Computed values

TiNb2Sn in P42/mmc by r²SCAN with spin–orbit coupling -> magnetocrystalline anisotropy constant -0.082 MJ/m³, magnetic anisotropy energy (MAE) -0.038 meV per magnetic atom, spin-only magnetisation 0.20 T
Fe$_2$PdPt$_4$Cu in P4mm by r²SCAN with spin–orbit coupling -> magnetocrystalline anisotropy constant 4.84 MJ/m³, magnetic anisotropy energy (MAE) 1.7 meV per magnetic atom, anisotropy field B$_a$ 15 T, magnetic hardness parameter κ 3.07, theoretical maximum energy product 128 kJ/m³, spin-only magnetisation 0.80 T
MnHf(AsO$_4$)$_2$ in I$\bar{4}$m2 by r²SCAN with spin–orbit coupling -> magnetocrystalline anisotropy constant 0.026 MJ/m³, magnetic anisotropy energy (MAE) 0.023 meV per magnetic atom
Ni$_3$CrSe$_4$ in P$\bar{4}$3m by r²SCAN with spin–orbit coupling -> magnetocrystalline anisotropy constant -0.098 MJ/m³, magnetic anisotropy energy (MAE) -0.032 meV per magnetic atom
RbFe$_2$Se$_3$ in Cmcm by r²SCAN with spin–orbit coupling -> magnetocrystalline anisotropy constant 0.15 MJ/m³, magnetic anisotropy energy (MAE) 0.072 meV per magnetic atom
Ti$_2$RhAl$_3$ in P6$_3$/mmc by r²SCAN with spin–orbit coupling -> magnetocrystalline anisotropy constant 0.16 MJ/m³, anisotropy field B$_a$ 1.3 T, magnetic hardness parameter κ 1.42, theoretical maximum energy product 20 kJ/m³, spin-only magnetisation 0.32 T
Rb$_2$Mn$_3$S$_4$ in Ibam by r²SCAN with spin–orbit coupling -> magnetocrystalline anisotropy constant 0.15 MJ/m³, magnetic anisotropy energy (MAE) 0.068 meV per magnetic atom
Fe$_3$Ir in Immm by r²SCAN with spin–orbit coupling -> magnetocrystalline anisotropy constant 8.01 MJ/m³, magnetic anisotropy energy (MAE) 0.85 meV per magnetic atom, anisotropy field B$_a$ 9.2 T, magnetic hardness parameter κ 1.45, theoretical maximum energy product 948 kJ/m³, spin-only magnetisation 2.18 T
CaAgF$_6$ in P$\bar{1}$ by r²SCAN with spin–orbit coupling -> magnetocrystalline anisotropy constant 0.18 MJ/m³, magnetic anisotropy energy (MAE) 0.13 meV per magnetic atom
CrSnF$_5$ in Immm by r²SCAN with spin–orbit coupling -> magnetocrystalline anisotropy constant 0.026 MJ/m³, magnetic anisotropy energy (MAE) 0.018 meV per magnetic atom
V$_3$IrPt$_2$ in Imma by r²SCAN with spin–orbit coupling -> magnetocrystalline anisotropy constant 3.04 MJ/m³, magnetic anisotropy energy (MAE) 0.53 meV per magnetic atom